Simulation summary

crystal	space group	theory	result
Al$_6$Au$_4$Rb	P-6m2, no. 187	PET-OMat-S (machine-learned potential)	cell volume (11 atoms) 211.2 Å³
Zn$_4$CdSe$_5$	I-4m2, no. 119	MACE-MPA-0+D3(BJ) (machine-learned potential)	conventional cell volume 478.4 Å³; number of formula units Z 2
AlSb	R-3m, no. 166	r2SCAN	volume of the unit cell (hexagonal axes, 6 atoms) 135.5 Å³
Cu$_2$CsSe$_3$	C2/m, no. 12	r2SCAN+rVV10	volume of the unit cell 652.1 Å³; number of atoms in the cell 24
RuBa$_3$P$_3$	Pnma, no. 62	r2SCAN	volume of the unit cell 801.1 Å³; number of atoms in the cell 28
Cs2BaPbF6	P21/c	r2SCAN	conventional cell volume 468.8 Å³; number of formula units Z 2
ZnLu2O4	Fd-3m	PBEsol	unit cell volume 743.5 Å³; number of formula units Z 8
Si$_3$N$_4$	P6$_3$/m, no. 176	r2SCAN	unit cell volume 606.5 Å³; number of formula units Z 8; volume per atom 10.83 Å³